1. SrBiMnFeO6 in R3: r²SCAN+U E above hull 8 meV per atom, density 7.15 g/cm³, ΔHf (incl. SOC) -1.989 eV atom⁻¹
2. BaCa2O2SrTe2 in P3m1: PBEsol hole effective mass (harmonic mean over directions) 0.769 mₑ, Hill-averaged shear modulus GH 16.08 GPa, Hill Young's modulus EH 42.76 GPa, elastic stiffness constant C11 55.55 GPa, elastic stiffness constant C12 32.58 GPa